1. lanthanum silver aluminum silicide (La$_2$AgAl$_4$Si$_3$) [P$\bar{4}$m2, #115]: DFT-r2SCAN volume 19.9 A^3/atom